Calculated properties

r2SCAN+rVV10 run on SiBiP (Cc, monoclinic) finished: hull distance = 41 meV/atom, cohesive energy of the solid = 3.71 eV atom⁻¹, D(E_F) = 0.14 per eV per atom, unenhanced Sommerfeld coefficient γ = 0.96 mJ/(mol K²), D_calc = 5.97 g/cm^3, E_form (SOC) = -0.063 eV atom⁻¹
DFT-r2SCAN run on EuPdIn (Pnma, orthorhombic) finished: hull distance = 0.0 meV/atom, cohesive energy of the solid = 3.67 eV atom⁻¹, D(E_F) = 0.80 per eV per atom, unenhanced Sommerfeld coefficient γ = 5.70 mJ/(mol K²), D_calc = 8.73 g/cm^3
DFT-r2SCAN run on HfTaN (P4/nmm) finished: hull distance = 48 meV/atom, cohesive energy of the solid = 7.60 eV atom⁻¹, D(E_F) = 0.44 per eV per atom, unenhanced Sommerfeld coefficient γ = 3.15 mJ/(mol K²), D_calc = 14.69 g/cm^3, E_form (SOC) = -1.233 eV atom⁻¹
DFT-r2SCAN run on TiPtCu (I4mm, tetragonal) finished: hull distance = 0.0 meV/atom, cohesive energy of the solid = 5.44 eV atom⁻¹, D(E_F) = 0.48 per eV per atom, unenhanced Sommerfeld coefficient γ = 3.42 mJ/(mol K²), D_calc = 11.8 g/cm^3, E_form (SOC) = -0.671 eV atom⁻¹
DFT-r2SCAN run on CaPd2In2 (P4/nmm, tetragonal) finished: hull distance = 71 meV/atom, cohesive energy of the solid = 3.66 eV atom⁻¹, D(E_F) = 0.45 per eV per atom, unenhanced Sommerfeld coefficient γ = 5.35 mJ/(mol K²), D_calc = 7.10 g/cm^3
DFT-r2SCAN run on PtCu5 (Cmmm, orthorhombic) finished: hull distance = 7 meV/atom, cohesive energy of the solid = 4.30 eV atom⁻¹, D(E_F) = 0.28 per eV per atom, unenhanced Sommerfeld coefficient γ = 3.96 mJ/(mol K²), D_calc = 11.67 g/cm^3, E_form (SOC) = -0.097 eV atom⁻¹
DFT-r2SCAN run on SrPtSnSi2 (I4mm, tetragonal) finished: hull distance = 77 meV/atom, cohesive energy of the solid = 4.62 eV atom⁻¹, D(E_F) = 0.33 per eV per atom, unenhanced Sommerfeld coefficient γ = 3.90 mJ/(mol K²), D_calc = 7.17 g/cm^3, E_form (SOC) = -0.604 eV atom⁻¹
DFT-r2SCAN run on Sr2Ni9Ga (Cmmm, orthorhombic) finished: hull distance = 51 meV/atom, cohesive energy of the solid = 4.10 eV atom⁻¹, D(E_F) = 0.75 per eV per atom, unenhanced Sommerfeld coefficient γ = 21.1 mJ/(mol K²), D_calc = 7.43 g/cm^3
DFT-r2SCAN run on YZrCo8B2 (Cmmm, orthorhombic) finished: hull distance = 91 meV/atom, cohesive energy of the solid = 5.23 eV atom⁻¹, D(E_F) = 0.80 per eV per atom, unenhanced Sommerfeld coefficient γ = 22.6 mJ/(mol K²), D_calc = 7.76 g/cm^3
DFT-r2SCAN run on YAg4Zn (C2/m, monoclinic) finished: hull distance = 84 meV/atom, cohesive energy of the solid = 2.99 eV atom⁻¹, D(E_F) = 0.37 per eV per atom, unenhanced Sommerfeld coefficient γ = 5.22 mJ/(mol K²), D_calc = 8.50 g/cm^3
DFT-r2SCAN run on Ta3FeRu2 (Cmmm, orthorhombic) finished: hull distance = 20 meV/atom, cohesive energy of the solid = 7.16 eV atom⁻¹, D(E_F) = 0.47 per eV per atom, unenhanced Sommerfeld coefficient γ = 6.72 mJ/(mol K²), D_calc = 14.43 g/cm^3, E_form (SOC) = -0.313 eV atom⁻¹
DFT-r2SCAN run on La2Rh5ZnB2 (P4/mbm) finished: hull distance = 96 meV/atom, cohesive energy of the solid = 5.52 eV atom⁻¹, D(E_F) = 0.33 per eV per atom, unenhanced Sommerfeld coefficient γ = 7.7 mJ/(mol K²), D_calc = 9.61 g/cm^3
r2SCAN+rVV10 run on Y2ZnSb4 (P-4m2, tetragonal) finished: hull distance = 28 meV/atom, cohesive energy of the solid = 3.88 eV atom⁻¹, D(E_F) = 0.30 per eV per atom, unenhanced Sommerfeld coefficient γ = 4.97 mJ/(mol K²), D_calc = 6.66 g/cm^3, E_form (SOC) = -0.801 eV atom⁻¹
DFT-r2SCAN run on Hf2ZrCo3 (P4/mmm, tetragonal) finished: hull distance = 1 meV/atom, cohesive energy of the solid = 5.81 eV atom⁻¹, D(E_F) = 0.44 per eV per atom, unenhanced Sommerfeld coefficient γ = 6.24 mJ/(mol K²), D_calc = 10.74 g/cm^3, E_form (SOC) = -0.386 eV atom⁻¹
DFT-r2SCAN run on BaPt2Cd4 (P4_2/mnm, tetragonal) finished: hull distance = 0.0 meV/atom, cohesive energy of the solid = 3.07 eV atom⁻¹, D(E_F) = 0.33 per eV per atom, unenhanced Sommerfeld coefficient γ = 5.46 mJ/(mol K²), D_calc = 10.22 g/cm^3, E_form (SOC) = -0.517 eV atom⁻¹
r2SCAN+rVV10 run on BaSr3Pd2 (C2/m, monoclinic) finished: hull distance = 22 meV/atom, cohesive energy of the solid = 3.24 eV atom⁻¹, D(E_F) = 0.43 per eV per atom, unenhanced Sommerfeld coefficient γ = 6.12 mJ/(mol K²), D_calc = 4.50 g/cm^3
r2SCAN+rVV10 run on ThPaPu2As4 (P2/m) finished: hull distance = 10 meV/atom, cohesive energy of the solid = 5.53 eV atom⁻¹, D(E_F) = 1.01 per eV per atom, unenhanced Sommerfeld coefficient γ = 19.04 mJ/(mol K²), D_calc = 10.21 g/cm^3, E_form (SOC) = -1.432 eV atom⁻¹
DFT-r2SCAN run on Ba2Cu3O4Cl2 (I4/mmm, tetragonal) finished: hull distance = 2 meV/atom, cohesive energy of the solid = 4.48 eV atom⁻¹, D(E_F) = 0.11 per eV per atom, unenhanced Sommerfeld coefficient γ = 2.9 mJ/(mol K²), D_calc = 4.66 g/cm^3
DFT-r2SCAN run on NdRhSi3 (I4mm) finished: hull distance = 0.0 meV/atom, D(E_F) = 0.33 per eV per atom, unenhanced Sommerfeld coefficient γ = 3.85 mJ/(mol K²), D_calc = 6.28 g/cm^3
DFT-r2SCAN run on HfZr3Rh2 (P4mm, tetragonal) finished: hull distance = 14 meV/atom, cohesive energy of the solid = 6.32 eV atom⁻¹, D(E_F) = 0.70 per eV per atom, unenhanced Sommerfeld coefficient γ = 9.90 mJ/(mol K²), D_calc = 9.54 g/cm^3, E_form (SOC) = -0.607 eV atom⁻¹
DFT-r2SCAN run on Hf3ZnAl3 (C2/m, monoclinic) finished: hull distance = 73 meV/atom, cohesive energy of the solid = 4.87 eV atom⁻¹, D(E_F) = 0.46 per eV per atom, unenhanced Sommerfeld coefficient γ = 7.56 mJ/(mol K²), D_calc = 8.95 g/cm^3, E_form (SOC) = -0.391 eV atom⁻¹
DFT-r2SCAN run on Ac2AgOsO8 (P-1, triclinic) finished: hull distance = 18 meV/atom, cohesive energy of the solid = 5.41 eV atom⁻¹, D(E_F) = 0.19 per eV per atom, unenhanced Sommerfeld coefficient γ = 5.3 mJ/(mol K²), D_calc = 8.55 g/cm^3, E_form (SOC) = -2.015 eV atom⁻¹
DFT-r2SCAN run on ZrRh7 (Fm-3m) finished: hull distance = 4 meV/atom, cohesive energy of the solid = 5.84 eV atom⁻¹, D(E_F) = 0.86 per eV per atom, unenhanced Sommerfeld coefficient γ = 16.16 mJ/(mol K²), D_calc = 11.69 g/cm^3
DFT-r2SCAN run on SrLa3Rh (P6_3/mmc, hexagonal) finished: hull distance = 81 meV/atom, cohesive energy of the solid = 4.11 eV atom⁻¹, D(E_F) = 1.07 per eV per atom, unenhanced Sommerfeld coefficient γ = 12.65 mJ/(mol K²), D_calc = 5.29 g/cm^3